Simulation summary

| Compound | Symmetry | System | Method | Remark | Result |
|---|---|---|---|---|---|
| Li2W2O7 | No. 2 | F_{O} defect, Wyckoff 2i, at 0.08 0.71 0.87 in direct coordinates | HSE06 | - | ε(0/+) − E_v 3.60 eV; E_c − ε(0/+) 1.51 eV |
| CsAg5Te3 | P42/mnm | N on Te's site, site 8i at 0.18 0.61 0 | HSE06 | - | ε(-/0) − E_v 0.33 eV; E_c − ε(-/0) 0.19 eV |
| Ge2P2S6 | No. 7 | V_{P} defect, site 2a: 0.83 0.14 0.23 | r2SCAN+rVV10 with HSE06 band edges | further charges may be stable | ε(+/3+) − E_v 0.28 eV; E_c − ε(+/3+) 2.61 eV; ε(-/+) − E_v 1.04 eV; E_c − ε(-/+) 1.85 eV; ε(3-/-) − E_v 1.70 eV; E_c − ε(3-/-) 1.19 eV |
| PbTi2O6 | No. 12 | Pb_{i} defect | HSE06 | further charges may be stable | ε(3+/4+) − E_v 2.07 eV; E_c − ε(3+/4+) 0.15 eV; ε(2+/3+) − E_v 2.14 eV; E_c − ε(2+/3+) 0.09 eV; ε(+/2+) − E_v 2.19 eV; E_c − ε(+/2+) 0.04 eV |
| cubic perovskite SrSiO3 | - | Co_{Sr} defect | r2SCAN with HSE06 band edges | further charges may be stable | ε(0/+) − E_v 1.06 eV; E_c − ε(0/+) 3.66 eV; ε(-/0) − E_v 4.07 eV; E_c − ε(-/0) 0.65 eV |
| KSrCoH6 | No. 216 | V_{H} defect | DD-RSH-CAM | - | ε(0/+) − E_v 3.02 eV; E_c − ε(0/+) 3.90 eV; ε(-/0) − E_v 6.89 eV; E_c − ε(-/0) 0.03 eV |
| MgCd7Te8 | F-43m | Te on Cd's site, site 4b at 0.5 0.5 0.5 | r2SCAN+rVV10 with HSE06 band edges | - | ε(2-/-) − E_v 1.43 eV; E_c − ε(2-/-) 0.33 eV |
| amorphous Ta0.2857O0.7143 | - | vanadium-for-tantalum substitution, mean across sites | r2SCAN | the same calculation in HSE06 failed its lab check; a learned potential made the glass | ε(0/+) − E_v 0.21 eV; ε(-/0) − E_v 2.20 eV; ε(2-/-) − E_v 2.82 eV; ε(3-/2-) − E_v 3.82 eV |
| CaGa2O4 | No. 33 | O_{i} defect | r2SCAN with HSE06 band edges | - | ε(2-/-) − E_v 2.83 eV; E_c − ε(2-/-) 2.04 eV |
| AgAuIn2O4 | No. 187 | H_{i} defect | r2SCAN with HSE06 band edges | - | ε(0/+) − E_v 0.66 eV; E_c − ε(0/+) 0.07 eV |
| beta-AgVO3 | Cm | Sr on Ag's site, site 2a at 0.3 0 0.91 | HSE06 | further charges may be stable | ε(0/+) − E_v 2.04 eV; E_c − ε(0/+) 0.81 eV |
| HoTaO4 | C2/c | Ta on Ho's site | DD-RSH-CAM | 4f levels left out | ε(+/2+) − E_v 4.44 eV; E_c − ε(+/2+) 2.53 eV; ε(0/+) − E_v 5.72 eV; E_c − ε(0/+) 1.26 eV; ε(-/0) − E_v 5.90 eV; E_c − ε(-/0) 1.08 eV |